Formula; Space group; System; Theory; Number of unpaired electrons in the +1 charge state; Number of unpaired electrons in the 0 charge state; Number of unpaired electrons in the -1 charge state
orthorhombic CaKF₃; Pnma, No. 62; native F interstitial (Fᵢ); r2SCAN with HSE06 band edges; 0.00; 1; 0.00